When K2Mn3Br2Cl6 (R-3m) is calculated with r2SCAN+U+rVV10, the m$_e$* is 2.70 mₑ.
We ran DFT-r2SCAN on TaVMoGa$_4$ (I$\bar{4}$m2, no. 119) and found that its density ρ is 9.557 g/cm^3, its average nearest-neighbor distance is 2.570 Å, its lattice parameter a is 6.385 Å, its cell length c is 5.172 Å and its average Ta-site bond length (4 nearest neighbors) is 2.732 Å.
When Rb$_2$TeO$_2$F$_4$ (I4/m, no. 87) (-0.8% strain applied along the [001] axis) is calculated with DFT-PBEsol, the mean atomic volume is 19.3 Å3/atom.
We ran DFT-r2SCAN on Mn$_2$RhPt$_5$ (Pbam, no. 55) and found that its net magnetization is 0.86 T and its spin polarisation at the Fermi level is 19 %.